Crystal & Symmetry & Method & Remark & Result \\
\hline
rhombohedral WMoN & R3m & r²SCAN & without LO-TO splitting & highest Γ-point phonon frequency 631 cm⁻¹ \\
monoclinic As$_{2}$Cl$_{2}$F$_{6}$ & P2$_{1}$/m & r²SCAN+D4 & - & volume per atom 18 Å^3/atom \\